Compound; Space group; Method; Result
BiSrO2Cl; Cmcm; r²SCAN; "first-neighbor distance r(Bi–O) 2.19 Å; first-neighbor distance r(Sr–O) 2.49 Å; first-neighbor distance r(Sr–Cl) 3.27 Å"
Mn2U2C3; C2/m; r²SCAN; "first-neighbor distance r(Mn–C) 1.90 Å; first-neighbor distance r(U–C) 2.36 Å"
RuCo5Zr6; Cmmm; r²SCAN; "first-neighbor distance r(Zr–Co) 2.77 Å; first-neighbor distance r(Zr–Ru) 2.79 Å"
PaBaTlS4; I4mm; r2SCAN+rVV10; "first-neighbor distance r(Pa–S) 2.54 Å; first-neighbor distance r(Tl–S) 2.97 Å; first-neighbor distance r(Ba–S) 3.06 Å"